Calculated properties

HSE06 gives Ag_i in a-La–O (40 at.% La and 60 at.% O) (site-averaged) (remark: this method missed its lab check; a learned potential made the glass) a 0 → -1 charge transition level above the valence band top, atoms fixed in the relaxed structure of charge state 0 of 3.89 eV, a vertical CTL (0 → -1) depth from the CBM of 0.85 eV, a -1 → 0 charge transition level above the valence band top, atoms fixed in the relaxed structure of charge state -1 of 1.66 eV and a vertical CTL (-1 → 0) depth from the CBM of 3.08 eV. HSE06 predicts that S_O in a-Sr–Ti–O (20 at.% Sr, 20 at.% Ti and 60 at.% O) (site-averaged) (remark: this method missed its lab check; a learned potential made the glass; often inside a band) has a +1 → +2 charge transition level above the valence band top, atoms fixed in the relaxed structure of charge state +1 of -0.15 eV and a vertical CTL (+1 → +2) depth from the CBM of 4.96 eV. HSE06 gives Ni_i in a-In–O (40 at.% In and 60 at.% O) (site-averaged) (remark: this method missed its lab check; a learned potential made the glass; often inside a band) a +2 → +3 charge transition level above the valence band top, atoms fixed in the relaxed structure of charge state +2 of -0.42 eV and a vertical CTL (+2 → +3) depth from the CBM of 2.54 eV. HSE06 gives Mo_Y in a-Y–O (40 at.% Y and 60 at.% O) (site-averaged) (remark: this method missed its lab check; a learned potential made the glass) a -1 → 0 charge transition level above the valence band top, atoms fixed in the relaxed structure of charge state -1 of 2.92 eV and a vertical CTL (-1 → 0) depth from the CBM of 2.28 eV. HSE06 predicts that electrons trapped by the film itself in a-La–Hf–O (18.2 at.% La, 18.2 at.% Hf and 63.6 at.% O) (site-averaged) (remark: this method missed its lab check; a learned potential made the glass; only 3 of 6 sites gave a value; often inside a band) has a -1 → -2 charge transition level above the valence band top, atoms fixed in the relaxed structure of charge state -1 of 5.59 eV and a vertical CTL (-1 → -2) depth from the CBM of -0.33 eV. HSE06 gives Cu_i in a-Zr–Si–O (16.7 at.% Zr, 16.7 at.% Si and 66.7 at.% O) (site-averaged) (remark: this method missed its lab check; a learned potential made the glass; only 1 of 6 sites gave a value) a +3 → +2 charge transition level above the valence band top, atoms fixed in the relaxed structure of charge state +3 of 1.55 eV, a vertical CTL (+3 → +2) depth from the CBM of 4.10 eV, a 0 → -1 charge transition level above the valence band top, atoms fixed in the relaxed structure of charge state 0 of 5.61 eV and a vertical CTL (0 → -1) depth from the CBM of 0.00 eV. HSE06 gives V_O in a-La–Al–O (20 at.% La, 20 at.% Al and 60 at.% O) (site-averaged) (remark: this method missed its lab check; a learned potential made the glass) a 0 → +1 charge transition level above the valence band top, atoms fixed in the relaxed structure of charge state 0 of 1.67 eV, a vertical CTL (0 → +1) depth from the CBM of 3.59 eV, a -1 → 0 charge transition level above the valence band top, atoms fixed in the relaxed structure of charge state -1 of 3.72 eV and a vertical CTL (-1 → 0) depth from the CBM of 1.53 eV. HSE06 predicts that Al_i in a-Hf–O (33.3 at.% Hf and 66.7 at.% O) (site-averaged) (remark: this method missed its lab check; a learned potential made the glass; only 3 of 6 sites gave a value) has a +2 → +3 charge transition level above the valence band top, atoms fixed in the relaxed structure of charge state +2 of 2.58 eV and a vertical CTL (+2 → +3) depth from the CBM of 3.03 eV.